{"compound": "strontium rhodium oxide (Sr2RhO4)", "space_group": "I41/acd, tetragonal", "method": "DFT (r2SCAN)", "average Sr vibrational frequency ω_av [cm-1]": 134, "average Rh vibrational frequency ω_av [cm-1]": 241, "average O vibrational frequency ω_av [cm-1]": 365}
{"compound": "Li6OsN4", "space_group": "P42/nmc", "method": "DFT (r2SCAN)", "stiffness coefficient c11 [GPa]": 193, "stiffness coefficient c12 [GPa]": 47.2, "stiffness coefficient c13 [GPa]": 40.0, "stiffness coefficient c33 [GPa]": 155, "stiffness coefficient c44 [GPa]": 66.1, "stiffness coefficient c66 [GPa]": 61.6}
{"compound": "Ca4Ni3V(P2O7)4", "space_group": "P1", "system": "gap: own, wavelength: 589, thickness: 500", "method": "r²SCAN+U with independent particles and r²SCAN+U's gap, where absorption reaches 1 per μm", "absorption onset (α = 1 μm⁻¹) [eV]": 1.79}
{"compound": "Cs2AgBiBr6 double perovskite", "method": "DFT (r2SCAN)", "c33 [GPa]": 41.3}
{"compound": "CdSiAsP", "space_group": "Cc", "system": "C on As's site, in the growth that favours it most", "method": "r²SCAN with HSE06 band edges", "formation energy for E_F in the middle of the band gap [eV]": 2.11}
{"compound": "W2RuPt", "space_group": "P4/mmm", "method": "SOGGA", "remark": "doubtful", "DOS within ~0.2 eV of E_F [states/eV per atom]": 0.468}
{"compound": "K2Ag2PuTe4", "space_group": "C2/m", "method": "r²SCAN+rVV10", "formation enthalpy [eV atom⁻¹]": -0.94}
{"compound": "Ni8SiB2", "space_group": "C2/m", "method": "DFT (r2SCAN)", "hyperbolic bandwidth [eV]": 0.00, "mean ε2 over 800–2500 nm (interband only, no Drude term)": 50}